Hf3Zn2Ga4 (C2/m, monoclinic); DFT-r2SCAN; plasma frequency: 3.12 eV; square root of the mean-square Fermi velocity: 5.50 ×10⁵ m/s; electrical resistivity times electron MFP: 29.8 ×10⁻¹⁶ Ω m²; smallest principal plasma frequency: 2.49 eV; plasma frequency along the direction where it is highest: 4.06 eV; resistivity scaling figure of merit ρλ for the best axis: 19.8 ×10⁻¹⁶ Ω m²
U6Co12Ge4C (Im-3m, cubic); DFT-r2SCAN; plasma frequency: 1.77 eV; square root of the mean-square Fermi velocity: 1.20 ×10⁵ m/s; electrical resistivity times electron MFP: 22.1 ×10⁻¹⁶ Ω m²; degree of transport spin polarisation: 27 %
ZrTi2Ni4As4 (Pm); DFT-r2SCAN; plasma frequency: 1.05 eV; square root of the mean-square Fermi velocity: 1.90 ×10⁵ m/s; electrical resistivity times electron MFP: 89.5 ×10⁻¹⁶ Ω m²; smallest principal plasma frequency: 0.83 eV; plasma frequency along the direction where it is highest: 1.21 eV; resistivity scaling figure of merit ρλ for the best axis: 64.1 ×10⁻¹⁶ Ω m²
ScCo5Zn7 (Imm2); DFT-r2SCAN; plasma frequency: 3.72 eV; square root of the mean-square Fermi velocity: 4.35 ×10⁵ m/s; electrical resistivity times electron MFP: 18.4 ×10⁻¹⁶ Ω m²; smallest principal plasma frequency: 3.25 eV; plasma frequency along the direction where it is highest: 4.03 eV; resistivity scaling figure of merit ρλ for the best axis: 17.0 ×10⁻¹⁶ Ω m²
Hf3Rh2Ga3 (P-62m, hexagonal); DFT-r2SCAN; plasma frequency: 4.20 eV; square root of the mean-square Fermi velocity: 5.01 ×10⁵ m/s; electrical resistivity times electron MFP: 15.5 ×10⁻¹⁶ Ω m²; smallest principal plasma frequency: 3.17 eV; plasma frequency along the direction where it is highest: 5.73 eV; resistivity scaling figure of merit ρλ for the best axis: 9.29 ×10⁻¹⁶ Ω m²
Zr3AgN (Pm-3m, cubic); DFT-r2SCAN; plasma frequency: 4.04 eV; square root of the mean-square Fermi velocity: 4.67 ×10⁵ m/s; electrical resistivity times electron MFP: 14.3 ×10⁻¹⁶ Ω m²
LaPd2SnAs (P4/nmm, tetragonal); DFT-r2SCAN; plasma frequency: 4.05 eV; square root of the mean-square Fermi velocity: 4.78 ×10⁵ m/s; electrical resistivity times electron MFP: 17.1 ×10⁻¹⁶ Ω m²; smallest principal plasma frequency: 2.68 eV; plasma frequency along the direction where it is highest: 4.58 eV; resistivity scaling figure of merit ρλ for the best axis: 13.0 ×10⁻¹⁶ Ω m²
Y4InGe3 (Pmm2, orthorhombic); DFT-r2SCAN; plasma frequency: 3.42 eV; square root of the mean-square Fermi velocity: 4.58 ×10⁵ m/s; electrical resistivity times electron MFP: 19.7 ×10⁻¹⁶ Ω m²; smallest principal plasma frequency: 1.90 eV; plasma frequency along the direction where it is highest: 5.02 eV; resistivity scaling figure of merit ρλ for the best axis: 8.99 ×10⁻¹⁶ Ω m²
Sc2HfRh5B2 (P4/mbm, tetragonal); DFT-r2SCAN; plasma frequency: 3.47 eV; square root of the mean-square Fermi velocity: 5.83 ×10⁵ m/s; electrical resistivity times electron MFP: 24.6 ×10⁻¹⁶ Ω m²; smallest principal plasma frequency: 1.33 eV; plasma frequency along the direction where it is highest: 5.71 eV; resistivity scaling figure of merit ρλ for the best axis: 9.30 ×10⁻¹⁶ Ω m²
Pd4PtAg3 (C2/m, monoclinic); DFT-r2SCAN; plasma frequency: 4.88 eV; square root of the mean-square Fermi velocity: 3.77 ×10⁵ m/s; electrical resistivity times electron MFP: 9.68 ×10⁻¹⁶ Ω m²; smallest principal plasma frequency: 4.56 eV; plasma frequency along the direction where it is highest: 5.11 eV; resistivity scaling figure of merit ρλ for the best axis: 8.67 ×10⁻¹⁶ Ω m²
NiPdSe4 (P2/m); r2SCAN+rVV10; plasma frequency: 4.22 eV; square root of the mean-square Fermi velocity: 5.51 ×10⁵ m/s; electrical resistivity times electron MFP: 16.0 ×10⁻¹⁶ Ω m²; smallest principal plasma frequency: 3.98 eV; plasma frequency along the direction where it is highest: 4.41 eV; resistivity scaling figure of merit ρλ for the best axis: 15.1 ×10⁻¹⁶ Ω m²
Sr4AgAu (P4/mmm, tetragonal); DFT-r2SCAN; plasma frequency: 2.94 eV; square root of the mean-square Fermi velocity: 3.96 ×10⁵ m/s; electrical resistivity times electron MFP: 25.2 ×10⁻¹⁶ Ω m²; smallest principal plasma frequency: 2.81 eV; plasma frequency along the direction where it is highest: 3.17 eV; resistivity scaling figure of merit ρλ for the best axis: 22.6 ×10⁻¹⁶ Ω m²
LaRuAl (Pnma); DFT-r2SCAN; plasma frequency: 2.16 eV; square root of the mean-square Fermi velocity: 2.42 ×10⁵ m/s; electrical resistivity times electron MFP: 28.6 ×10⁻¹⁶ Ω m²; smallest principal plasma frequency: 1.85 eV; plasma frequency along the direction where it is highest: 2.64 eV; resistivity scaling figure of merit ρλ for the best axis: 20.4 ×10⁻¹⁶ Ω m²
Ni6ZnIn (P4/mmm, tetragonal); DFT-r2SCAN; plasma frequency: 4.87 eV; square root of the mean-square Fermi velocity: 4.15 ×10⁵ m/s; electrical resistivity times electron MFP: 10.5 ×10⁻¹⁶ Ω m²; smallest principal plasma frequency: 4.85 eV; plasma frequency along the direction where it is highest: 4.90 eV; resistivity scaling figure of merit ρλ for the best axis: 10.4 ×10⁻¹⁶ Ω m²
SrCa3Au4 (P4/mmm); DFT-r2SCAN; plasma frequency: 6.01 eV; square root of the mean-square Fermi velocity: 7.18 ×10⁵ m/s; electrical resistivity times electron MFP: 10.5 ×10⁻¹⁶ Ω m²; smallest principal plasma frequency: 5.98 eV; plasma frequency along the direction where it is highest: 6.02 eV; resistivity scaling figure of merit ρλ for the best axis: 10.5 ×10⁻¹⁶ Ω m²
Y3Pt4Ga4 (Immm, orthorhombic); DFT-r2SCAN; plasma frequency: 3.99 eV; square root of the mean-square Fermi velocity: 4.67 ×10⁵ m/s; electrical resistivity times electron MFP: 16.0 ×10⁻¹⁶ Ω m²; smallest principal plasma frequency: 3.43 eV; plasma frequency along the direction where it is highest: 4.85 eV; resistivity scaling figure of merit ρλ for the best axis: 11.1 ×10⁻¹⁶ Ω m²